Simulation summary

compound  symmetry  system  method  remark  magnetic moment [μB/atom]
zinc-blende CdS  #216  -  optB86b-vdW  -  0.00
ScFeCo2C  P4/mmm  -  DFT-r2SCAN  -  0.00
NpTe₂Br₂  #12  -  r²SCAN+rVV10  -  0.00
Li2GaMnSe4  P2/m  spins alternating (100) planes  DFT (LDA)  -  0.00
Al₆Zn₁₁Na₂  #166  -  DFT-PBEsol  -  0.00
GaMgPr  #189  -  DFT-PBEsol  4f moments left out  0.00
Al₆Ca₄O₁₂Se  #217  -  DFT-r2SCAN  -  0.00
Cu2BeGeSe4  I-4  -  DFT-r2SCAN  -  0.00
LaMg₂Nd  #225  -  DFT (LDA)  not the ground state  0.99
ordered Hf₂.₅Ti₀.₅Te₂  #65  -  r²SCAN+D4  -  0.00
Fe₃Mn₂Si  #166  -  DFT-r2SCAN  -  0.00
Ga₂Co₄TaMg  #123  ε_[110] = +0.75%, uniaxial  DFT-r2SCAN  -  0.20
PdZnCsF₆  #74  -  DFT-r2SCAN  -  0.00
AuGdLa₂O₆  #2  -  DFT-r2SCAN  -  0.00
PdRhNiZr  #47  -  DFT-r2SCAN  -  0.14
Al₃CuLa₄O₁₂  #229  -  DFT-r2SCAN  -  0.00